First-principles data

Compound & Symmetry & System & Functional & Remark & Result \\
\hline
WZ indium phosphide & - & In_P center, at the allowed chemical potentials that minimize its formation energy & r2SCAN+rVV10 with HSE06 band edges & - & E_f(q = +4, EF = E_VBM) 2.03 eV; E_f(q = +3, EF = E_VBM) 1.71 eV; E_f(q = +2, EF = E_VBM) 1.56 eV; E_f(q = +1, EF = E_VBM) 1.70 eV; E_f(q = 0, EF = E_VBM) 2.25 eV; E_f(q = -1, EF = E_VBM) 3.13 eV \\
Ag2Al2Te3Se & C2 & Sr on Ag's site, in the growth that favours it most & r2SCAN+rVV10 with HSE06 band edges & - & E_f(q = +1, EF = E_VBM) 1.01 eV; E_f(q = -1, EF = E_VBM) 4.80 eV \\
CaNb2O4 & Pbcm & F_O center, 4d position, fractional coordinates 0.49, 0.64, 0.25, optimal growth conditions for forming this defect & r2SCAN with HSE06 band edges & further charges may be stable & E_f(q = -1, EF = E_VBM) 2.87 eV \\
Bi2OS2 & P4/nmm & S_i center, at the allowed chemical potentials that minimize its formation energy & r2SCAN+rVV10 with HSE06 band edges & - & E_f(q = 0, EF = E_VBM) 1.79 eV; E_f(q = -2, EF = E_VBM) 4.53 eV \\
AgCdInSe3 & Cm & Cd_Ag center, at the allowed chemical potentials that minimize its formation energy & r2SCAN+rVV10 with HSE06 band edges & - & E_f(q = +1, EF = E_VBM) -0.44 eV; E_f(q = 0, EF = E_VBM) 0.29 eV \\
InSiTe3 & P-31m & H_i center, at the allowed chemical potentials that minimize its formation energy & r2SCAN+rVV10 with HSE06 band edges & - & E_f(q = +1, EF = E_VBM) 0.91 eV; E_f(q = -1, EF = E_VBM) 2.52 eV \\
NO3PSr2 & Pnma & H_i center, at the allowed chemical potentials that minimize its formation energy & r2SCAN with HSE06 band edges & - & E_f(q = +1, EF = E_VBM) -1.40 eV; E_f(q = -1, EF = E_VBM) 5.42 eV \\
Cu3OPSe3 & Cm & V_Se center, 2a site, fractional coordinates 1.0, 0, 0.36, growth limit where the defect forms most readily & r2SCAN with HSE06 band edges & further charges may be stable & E_f(q = 0, EF = E_VBM) 1.38 eV \\
Hg3MgTe4 & P-43m & Al_Mg center, at the allowed chemical potentials that minimize its formation energy & r2SCAN+rVV10 with HSE06 band edges & - & E_f(q = +1, EF = E_VBM) -0.59 eV; E_f(q = 0, EF = E_VBM) 0.17 eV \\
LiNbO3-type magnesium titanate & - & Al_Mg center, at the allowed chemical potentials that minimize its formation energy & r2SCAN with HSE06 band edges & further charges may be stable & E_f(q = +1, EF = E_VBM) -3.60 eV; E_f(q = 0, EF = E_VBM) 0.64 eV \\
In2O5Ra2 & Ima2 & Cl_O center, 8c site at fractional coordinates (0.14, 0.05, 0.48), growth optimized for forming this defect & r2SCAN with HSE06 band edges & - & E_f(q = 0, EF = E_VBM) 1.66 eV; E_f(q = -1, EF = E_VBM) 3.96 eV \\
LiSe2Tb & R-3m & Mn_Li center, at the allowed chemical potentials that minimize its formation energy & r2SCAN with HSE06 band edges & further charges may be stable & E_f(q = +1, EF = E_VBM) -1.70 eV \\